Calculated properties

Crystal; Space group; Case; Functional; Remark; Result
GaAl2N3; P63mc; +0.5% biaxial strain parallel to (0001); PBEsol; -; "minimum optical phonon frequency ω_min at the Γ point (imaginary modes negative) 88.31 1/cm; average κ_L at 300 K 143.5 W/mK; lattice thermal conductivity perpendicular to the c axis at 300 K 173.1 W/mK; c-axis component of the lattice thermal conductivity tensor at 300 K 84.33 W/mK; mean κ_lat of the monoisotopic crystal at T = 300 K 150.1 W/mK"
LaRh3B; Pm-3m; -; r²SCAN; -; "average phonon frequency of the La atoms 120 1/cm; average phonon frequency of the Rh atoms 134 1/cm; average phonon frequency of the B atoms 501 1/cm"
farringtonite magnesium phosphate; -; 600 K; r²SCAN; -; "κ_L along a in a single 100 nm grain 4.1 W/mK; grain-interior phonon thermal conductivity parallel to b at 100 nm grain size 2.5 W/mK; lattice thermal conductivity along the c axis within a single 100 nm grain 3.6 W/mK"
HfSe3/PtTe2 heterobilayer; -; -; r2SCAN+rVV10 with HSE06 band edges; unreliable, as it has next to no gap; barrier height for electrons going from PtTe2 to HfSe3 -0.511 eV
Ca2Au9Zn2Sn; C222; -; r²SCAN; -; "average Bader volume of Ca 13.3 Å3; average Bader volume of Au 22.2 Å3; average Bader volume of Zn 12.8 Å3; average Bader volume of Sn 17.5 Å3"
CeNi9Si2; I41/amd; -; r²SCAN; -; "11 component of the elastic stiffness tensor in Voigt notation 307 GPa; 12 component of the elastic stiffness tensor in Voigt notation 138 GPa; 13 component of the elastic stiffness tensor in Voigt notation 136 GPa; 33 component of the elastic stiffness tensor in Voigt notation 307 GPa; 44 component of the elastic stiffness tensor in Voigt notation 73.9 GPa; 66 component of the elastic stiffness tensor in Voigt notation 76.3 GPa"
2H-silver aluminate; -; +1.2% biaxial strain parallel to (11-20); PBEsol; -; "photon energy at which the absorption coefficient reaches 10 μm⁻¹ 2.885 eV; reflectivity at 589 nm 21.77 %; index of refraction at 589 nm 2.749; extinction coefficient κ (λ = 589 nm) 0.000; index of refraction at 193 nm 0.932; extinction coefficient κ (λ = 193 nm) 0.764"
Cs2Rb2KTlCd2Ga2Se8; P21; -; r²SCAN; -; net magnetization 0.0 Bohr magnetons per atom
Y7HgMn8Te8O48; P1; -; r2SCAN+U; the magnetic order is undecided; "largest site-resolved magnetic moment 3.35 μ_B; magnetisation μ_0M 0.01 T; energy gain of the FM state over the most stable alternative spin configuration 0.0 meV per magnetic atom"
Ba3AgAl4; Pmmn; -; r²SCAN; -; density of states at the Fermi level 0.35 per eV per atom
zinc-blende gallium phosphide; F-43m; carriers: holes; PBEsol, with HSE06's band energies; -; "hole mobility along the highest-mobility axis (full matrix elements) 260 cm² V⁻¹ s⁻¹; μ(m*_DOS/m_0)^(3/2) for holes 210 cm² V⁻¹ s⁻¹; hole transport lifetime τ_tr 73 fs; abs(S) at n_h = 10¹⁸ cm⁻³ (same model) 430 uV/K; relative contribution of acoustic modes to the resistivity of holes, to the nearest 5% 30 %; m*_DOS,h (HSE06 bands) 0.87 m0"
C11H12N2O2; P-1; -; r2SCAN+rVV10; -; "electron effective mass m_e* at 8° to [110] 2.5 m0; electron effective mass m_e* at 10° to [1−10] 7.0 m0"
Ca5ZnO6; C2/m; Ca vacancy, under growth conditions most conducive to the defect, on the 2a site at (0, 0, 0); r2SCAN with HSE06 band edges; further charges may be stable; formation energy for E_F in the middle of the band gap -0.20 eV
La3IrGa3; C2/m; Mössbauer signal from 193Ir nuclei; r²SCAN; -; δ(Ir) relative to metallic Ir 1.06 mm/s
FrPdO2; Cmcm; -; PET-MAD-S 1.6 (machine-learned potential); -; minimum optical phonon frequency ω_min at the Γ point (imaginary modes negative) -28.76 1/cm
C38H32As2; C2; -; r2SCAN+rVV10; -; "average Bader volume of C 11.5 Å3; average Bader volume of H 7.1 Å3; average Bader volume of As 23.5 Å3"